DFT results

At the DFT-PBEsol level, hexagonal Hf4O2SZn (space group P-6m2) shows a wavenumber of the lowest-lying optical phonon at the Brillouin zone centre (negative if imaginary) of 50.72 cm-1.

At the PET-OMAD-S (machine-learned potential) level, rhombohedral C3In2Ta5 (space group R-3m) shows a wavenumber of the lowest-lying optical phonon at the Brillouin zone centre (negative if imaginary) of 44.46 cm-1.

According to DFT (r2SCAN), hexagonal-diamond Ge (space group P63/mmc) (started as lonsdaleite) has a wavenumber of the lowest-lying optical phonon at the Brillouin zone centre (negative if imaginary) of 58.14 cm-1, a mean κ_lat (T = 300 K) of 48.78 W m-1 K-1, a κ_lat ⊥ c at 300 K of 50.24 W m-1 K-1, a κ_ph ∥ c at 300 K of 45.85 W m-1 K-1 and a lattice thermal conductivity (κ_xx + κ_yy + κ_zz)/3 at 300 K with one isotope per element of 55.38 W m-1 K-1. Experiment gives Ge (Fd-3m) a thermal conductivity of 0.58 W/(cm K) (300 K, intrinsic). Experiment gives Ge (diamond cubic, Fd-3m) a thermal conductivity of 58.6 W/(m K) (298 K). Experiment gives Ge (diamond, Fd-3m) a thermal conductivity of 59 W/(m K) (298 K).

According to DFT-PBEsol, ullmannite-type BiIrS has a wavenumber of the lowest-lying optical phonon at the Brillouin zone centre (negative if imaginary) of 80.98 cm-1, a mean κ_lat (T = 300 K) of 17.83 W m-1 K-1 and a lattice thermal conductivity (κ_xx + κ_yy + κ_zz)/3 at 300 K with one isotope per element of 17.96 W m-1 K-1.

At the DFT (r2SCAN) level, rhombohedral BaTiO3 (space group R3m) (-2.4% uniaxial strain along [1-100]) shows a wavenumber of the lowest-lying optical phonon at the Brillouin zone centre (negative if imaginary) of 160.7 cm-1.

At the hybrid DFT (HSE06) level, tetragonal HgPdZr4 (space group P4/mmm) shows a wavenumber of the lowest-lying optical phonon at the Brillouin zone centre (negative if imaginary) of 71.06 cm-1.

At the PET-OMAD-S+D3(BJ) (machine-learned potential) level, HfSeH2 (space group R-3m) shows a wavenumber of the lowest-lying optical phonon at the Brillouin zone centre (negative if imaginary) of 54.95 cm-1.

At the DFT (LDA) level, cubic InNiScZn (space group F-43m) shows a wavenumber of the lowest-lying optical phonon at the Brillouin zone centre (negative if imaginary) of 115.6 cm-1.

According to DFT-PBEsol, tetragonal AlHf2Ta (space group P4/mmm) has a wavenumber of the lowest-lying optical phonon at the Brillouin zone centre (negative if imaginary) of 118.3 cm-1.

According to DFT-PBEsol, RuN2 (space group Pnnm) (at 6 GPa) has a wavenumber of the lowest-lying optical phonon at the Brillouin zone centre (negative if imaginary) of 200.2 cm-1.

According to GFN1-xTB (tight binding), GaAl2PAs2 (space group I-4m2) has a wavenumber of the lowest-lying optical phonon at the Brillouin zone centre (negative if imaginary) of 63.79 cm-1.

At the hybrid DFT (HSE06) level, orthorhombic CGe5Si2 (space group Cmm2) shows a wavenumber of the lowest-lying optical phonon at the Brillouin zone centre (negative if imaginary) of 95.91 cm-1.

At the DFT (r2SCAN) level, BaHBrCl (space group Pm) (at 1 GPa) shows a wavenumber of the lowest-lying optical phonon at the Brillouin zone centre (negative if imaginary) of 48.85 cm-1.

According to DFT-PBEsol, monoclinic ordered In0.5Al0.25Ga0.25P0.75As0.25 (space group Cm) (+1% biaxial strain in the (010) plane, other dimensions held) has a wavenumber of the lowest-lying optical phonon at the Brillouin zone centre (negative if imaginary) of 62.86 cm-1.

According to DFT-PBEsol, Pd4AuIn (space group C2/m) (at 12 GPa) has a wavenumber of the lowest-lying optical phonon at the Brillouin zone centre (negative if imaginary) of 112.1 cm-1.

At the PET-OMat-S (machine-learned potential) level, tetragonal BMg2Pt4Sc2 (space group I4/mmm) shows a wavenumber of the lowest-lying optical phonon at the Brillouin zone centre (negative if imaginary) of -37.79 cm-1.

At the DFT (LDA) level, ZnIn2Se4 (space group P-42m) (+2% biaxial strain in the (001) plane) shows a wavenumber of the lowest-lying optical phonon at the Brillouin zone centre (negative if imaginary) of 52.62 cm-1.

According to SevenNet-l3i5 (machine-learned potential), monoclinic Al2Mo3Nb2Ta (space group C2) has a wavenumber of the lowest-lying optical phonon at the Brillouin zone centre (negative if imaginary) of 104.1 cm-1.

At the DFT-PBEsol level, ZnYSn2 (space group I4/mmm) shows a wavenumber of the lowest-lying optical phonon at the Brillouin zone centre (negative if imaginary) of 39.77 cm-1, a phonon resistivity ρ_ph perpendicular to c at T = 300 K of 12.87 μΩ·cm, a c-axis ρ_e-ph at 300 K of 17.04 μΩ·cm, a dimensionless electron–phonon coupling λ_el-ph of 0.385 and an electron mean free path at 300 K of 10.44 nm.

According to DFT-PBEsol, tetragonal CoPdPt2 (space group P4/mmm) has a wavenumber of the lowest-lying optical phonon at the Brillouin zone centre (negative if imaginary) of 86.63 cm-1.

At the DFT-PBEsol level, orthorhombic AlCuGaHf (space group Pmmm) shows a wavenumber of the lowest-lying optical phonon at the Brillouin zone centre (negative if imaginary) of 103.7 cm-1, a dimensionless electron–phonon coupling λ_el-ph of 0.274 and an electron mean free path at 300 K of 11.79 nm.

At the PET-OMat-S (machine-learned potential) level, tetragonal ordered TiAuCuIn0.5Al0.5 (space group P-4m2) shows a wavenumber of the lowest-lying optical phonon at the Brillouin zone centre (negative if imaginary) of 23.00 cm-1.

According to Stillinger-Weber (force field), monoclinic elemental silicon (space group C2/m) (+2.4% biaxial strain in the (010) plane) has a wavenumber of the lowest-lying optical phonon at the Brillouin zone centre (negative if imaginary) of 120.0 cm-1.

At the DFT-PBEsol level, tetragonal BaFSbSr (space group P4/nmm) shows a wavenumber of the lowest-lying optical phonon at the Brillouin zone centre (negative if imaginary) of 33.52 cm-1.

At the HSE06+D3 level, monoclinic C2H6Zn (space group P2_1/c) (at 6 GPa) shows a wavenumber of the lowest-lying optical phonon at the Brillouin zone centre (negative if imaginary) of 73.92 cm-1.

At the DFT (r2SCAN) level, antiperovskite AgMn3N (remark: not the ground state) shows a wavenumber of the lowest-lying optical phonon at the Brillouin zone centre (negative if imaginary) of 149.6 cm-1.

At the DFT (r2SCAN) level, tetragonal Au2BaO4 (space group I4_1/a) (+1.2% uniaxial strain along [001]) shows a wavenumber of the lowest-lying optical phonon at the Brillouin zone centre (negative if imaginary) of 87.53 cm-1, an ε_∞ (isotropic average) of 5.902 and a directionally averaged long-wavelength refractive index of 2.429.

At the MACE-MPA-0 (machine-learned potential) level, orthorhombic Mo3Nb2Ti (space group Cmm2) (+1.2% biaxial strain in the (100) plane) shows a wavenumber of the lowest-lying optical phonon at the Brillouin zone centre (negative if imaginary) of 54.45 cm-1.

According to HISS, ZrInAl2 (space group I-4m2) has a wavenumber of the lowest-lying optical phonon at the Brillouin zone centre (negative if imaginary) of 137.1 cm-1.

At the MACE-MPA-0 (machine-learned potential) level, rhombohedral Cd2Mn5Te7 (space group R3m) (remark: not the ground state) shows a wavenumber of the lowest-lying optical phonon at the Brillouin zone centre (negative if imaginary) of 17.07 cm-1.

At the DFT (r2SCAN) level, cubic Ba2BiLuO6 (space group Fm-3m) shows a wavenumber of the lowest-lying optical phonon at the Brillouin zone centre (negative if imaginary) of -85.69 cm-1, an ε_∞ (isotropic average) of 4.566, a directionally averaged long-wavelength refractive index of 2.137 and a Δn (n_e − n_o) of 0.000.

According to PET-MAD-S 1.6 (machine-learned potential), tetragonal OSe4Sr5 (space group I4/mmm) (at 1 GPa) has a wavenumber of the lowest-lying optical phonon at the Brillouin zone centre (negative if imaginary) of -121.6 cm-1.